Calculated properties

We ran DFT-PBEsol on Sr2PdHgO4 [P4/mmm, tetragonal] and found that its unit cell volume is 142.1 Å³ and its number of atoms in the cell is 8.
We ran PET-MAD-S 1.6+D3(BJ) (machine-learned potential) on ilmenite-type zinc metatitanate and found that its unit cell volume (hexagonal axes) is 305.5 Å³ and its number of atoms in the cell is 30.
When Pb2TeSe6 [C2/m, monoclinic] is calculated with DFT-r2SCAN, the unit cell volume is 513.4 Å³ and the number of formula units Z is 2.
When Ca2SnS3 [P-3m1, trigonal] is calculated with optB88-vdW, the unit cell volume is 145.3 Å³ and the number of formula units Z is 1.